First-principles data

titanite-type CaAlSiO4F by r²SCAN => bulk elastic modulus 140 GPa
TlGaAl3As5 [Imm2] by SevenNet-0 (machine-learned potential) => bulk elastic modulus 59 GPa
Cu6GaGe [P4/mmm, tetragonal] by r²SCAN => bulk elastic modulus 146 GPa
K2LaSbTe3S [Pm] by PET-OMat-S+D3(BJ) (machine-learned potential) => bulk elastic modulus 28 GPa
Ti3MoRh [Cmcm] by r²SCAN => bulk elastic modulus 140 GPa
Li11ZrAs5 [Cm, monoclinic] by r²SCAN => bulk elastic modulus 35 GPa
Mn4Ni2As [P4/mmm, tetragonal] by r²SCAN => bulk elastic modulus 90 GPa
Sr3Ni4Ge4 [Immm, orthorhombic] by r²SCAN => bulk elastic modulus 80 GPa